We ran GGA-PBEsol on Co2Ge (Pnma) and found that its magnetic moment is 0.74 μB per formula unit.
When Fe2Au3B (P21/m) is calculated with r²SCAN (remark: the magnetic order is undecided), the magnetic moment is 5.21 μB per formula unit.